DFT results

With r²SCAN, we obtain for tetragonal AgAlCdTe<sub>3</sub> [#122] a cell volume V of 1543 Å³ and a number of formula units Z of 8.

With CHGNet 0.3.0+D3(BJ) (machine-learned potential), we obtain for epsilon-gallium telluride [#187] a volume of the unit cell (Z = 4) of 237.5 Å³.

With r2SCAN+U+rVV10, we obtain for tetragonal FeGa<sub>2</sub>O<sub>4</sub> [#141] a unit cell volume of 294.0 Å³ and a number of formula units Z of 4.

Calculations on tetragonal As<sub>3</sub>Mn<sub>2</sub>Sr<sub>2</sub>Zn [#107] with SevenNet-0 (machine-learned potential) (remark: not the ground state) yield a cell volume V of 346.0 Å³ and a number of formula units Z of 2.

Calculations on La2PdAgGe2 [P-6m2] with r2SCAN+SOC yield a unit cell volume (6 atoms) of 142.8 Å³.

Calculations on triclinic AgBr<sub>5</sub>Pt [#2] with r2SCAN+rVV10 yield a volume of the unit cell of 381.2 Å³ and a number of atoms in the cell of 14.

With r2SCAN+U, we obtain for orthorhombic F<sub>11</sub>Mn<sub>3</sub>Rb<sub>4</sub> [#65] a volume of the conventional unit cell of 595.8 Å³ and a number of formula units Z of 2.

With HSEsol, we obtain for rhombohedral CsLaS<sub>2</sub> [#166] a cell volume (hexagonal axes) of 379.6 Å³ and a number of atoms in the cell of 12.

Calculations on orthorhombic PtRu<sub>2</sub> [#71] with MACE-MPA-0 (machine-learned potential) yield a unit cell volume of 86.91 Å³, a number of formula units Z of 2 and a volume per atom of 14.48 Å³.

Calculations on monoclinic Cr<sub>2</sub>Se<sub>5</sub>Sn [#12] with r2SCAN+rVV10 yield a volume of the unit cell (32 atoms) of 703.4 Å³.

Calculations on tetragonal ClLaO<sub>2</sub>Sn [#107] with r²SCAN yield a unit cell volume (Z = 2) of 195.5 Å³.

With r²SCAN, we obtain for tetragonal AcHO [#129] a unit cell volume (24 atoms) of 419.3 Å³.

With GGA-PBEsol, we obtain for ZrS2 [P21/c] a unit cell volume of 238.4 Å³, a number of atoms in the cell of 12 and a volume per atom of 19.87 Å³.

With SOGGA, we obtain for Pb2Sb2O7 [C2/m] a cell volume (Z = 2) of 401.8 Å³.

Calculations on tetragonal Ga<sub>2</sub>LiNaSe<sub>4</sub> [#82] with r2SCAN+rVV10 yield a conventional cell volume of 395.7 Å³ and a number of formula units Z of 2.

With PET-OMat-S (machine-learned potential), we obtain for tetragonal Ta<sub>2</sub>WZr [#123] a conventional cell volume (Z = 1) of 75.58 Å³.

With optB88-vdW, we obtain for Zr6PtSi2 [P-62m] a unit cell volume of 180.2 Å³ and a number of formula units Z of 1.

With rVV10, we obtain for triclinic C<sub>16</sub>H<sub>4</sub>Cl<sub>4</sub>P<sub>4</sub> [#2] a cell volume V (Z = 1) of 405.4 Å³ and a volume per atom of 14.48 Å³.

With GAM, we obtain for orthorhombic CoCuPd<sub>8</sub> [#65] a unit cell volume of 306.1 Å³ and a number of formula units Z of 2.

Calculations on β-mercury sulfide [#216] with SevenNet-0 (machine-learned potential) yield a volume of the conventional unit cell (Z = 4) of 217.1 Å³.

With GGA-PBE, we obtain for cubic BePt<sub>2</sub> [#225] a cell volume V (12 atoms) of 167.0 Å³.

Calculations on Pt2SnSi [Pmc21] with GGA-PBE yield a conventional cell volume of 146.7 Å³, a number of formula units Z of 2 and a volume per atom of 18.33 Å³.

Calculations on monoclinic MnS<sub>4</sub>Ti [#14] with MACE-MPA-0 (machine-learned potential) yield a unit cell volume (12 atoms) of 195.0 Å³.

Calculations on Cr3B5 [P-62m] with r²SCAN yield a cell volume V (Z = 1) of 61.52 Å³.